Simulation summary

Task: estimate the r²SCAN result for MoFe3 (space group Fm-3m).
Answer: volume 13 Å³/atom